DFT results

CsKHf₄Sb₄ON (P4/mmm, no. 123) was studied in r2SCAN, where its surface energy of the most stable facet and termination equals 0.17 J/m2.